Simulation summary

* Sc<sub>2</sub>YN<sub>3</sub> (I4/mmm): PET-OMat-S (machine-learned potential) cell volume (12 atoms) 152.3 Å³
* TaMn2 (I4/mmm): MS-B86bl cell volume 78.53 Å³, number of formula units Z 2